tetragonal Hf₃MnRh₂ [P4/mmm, no. 123] by r2SCAN meta-GGA → net moment m per formula unit 0.00 Bohr magnetons
monoclinic ZnRuO₄ [P2/c, no. 13] by r2SCAN meta-GGA → net moment m per formula unit 0.00 Bohr magnetons
orthorhombic MgVO₃ [Cmcm, no. 63] by DFT-LDA (remark: other calculations of this phase find no net moment) → net moment m per formula unit 1.0 Bohr magnetons
Sr2CdCl4F2 [P-4m2] by r2SCAN+D3 → net moment m per formula unit 0.00 Bohr magnetons